DFT results

[r²SCAN] orthorhombic F3 Na1 Pd1 in Pnma: conventional cell volume (20 atoms) = 292.8 Å³
[r²SCAN] tetragonal Cr1 Pd5 S1 in P4/mmm: conventional cell volume = 106.3 Å³, number of formula units Z = 1
[r²SCAN] monoclinic Ag2 Ba2 O3 in C2/m: conventional cell volume (Z = 2) = 318.4 Å³
[GGA-PBEsol] ScLiZr2O6 in I-42m: conventional cell volume = 246.7 Å³, number of atoms in the cell = 20, volume per atom = 12.34 Å³
[r²SCAN] triclinic Al24 La4 Pt9 in P-1: conventional cell volume = 652.3 Å³, number of formula units Z = 1
[r2SCAN+rVV10] tetragonal Ge2 H3 La2 Ti2 in I4/mmm: conventional cell volume = 292.3 Å³, number of formula units Z = 2
[r²SCAN] ScGa2N3 in R3m: conventional cell volume (hexagonal axes, 18 atoms) = 209.9 Å³
[r2SCAN+rVV10] triclinic P4 S13 V2 in P-1: conventional cell volume (Z = 2) = 885.0 Å³
[GGA-PBEsol] Sn3PO4F3 in R3 (remark: doubtful): conventional cell volume (hexagonal axes) = 565.9 Å³, number of atoms in the cell = 33, volume per atom = 17.15 Å³
[r²SCAN] cubic O12 Po4 Rb3 in Im-3m: conventional cell volume (Z = 2) = 599.3 Å³
[GGA-PBEsol] monoclinic Bi1 Ga1 S3 in P21/m (remark: doubtful: two programs disagree under PBEsol): conventional cell volume = 255.9 Å³, number of atoms in the cell = 10
[r²SCAN] CsLiMoO4 in I-4: conventional cell volume = 286.4 Å³, number of atoms in the cell = 14, volume per atom = 20.46 Å³